At the r²SCAN level, Al₂CuSi₂O₇F₂ (#62) shows a heat capacity at constant volume (50 K) of 15 J/(mol K), a heat capacity at constant volume (100 K) of 64 J/(mol K), a heat capacity at constant volume (200 K) of 162 J/(mol K), a heat capacity at constant volume (298 K) of 225 J/(mol K), a heat capacity at constant volume (600 K) of 305 J/(mol K) and a heat capacity at constant volume (1000 K) of 332 J/(mol K).